Simulation summary

Crystal, Symmetry, Theory, Calculated bandgap energy [eV]
monoclinic K2PdI2Br4, C2/m, r²SCAN+rVV10, 0.6